First-principles data

With r2SCAN+D3(BJ), we obtain for MoSSe (space group Pmma) a unit cell volume of 230.1 Å³ and a number of formula units Z of 4.
With DFT (PBEsol), we obtain for In5NiY3 (space group #189) a unit-cell volume (Z = 1) of 204.6 Å³ and a volume per atom of 22.73 Å³.
Calculations on yttrium orthoaluminate (space group #167) with r2SCAN meta-GGA yield a unit cell volume (hexagonal axes, Z = 6) of 302.7 Å³ and a volume per atom of 10.09 Å³.
With DFT-LDA, we obtain for α-chromium metal a conventional cell volume of 21.71 Å³ and a number of atoms in the cell of 2.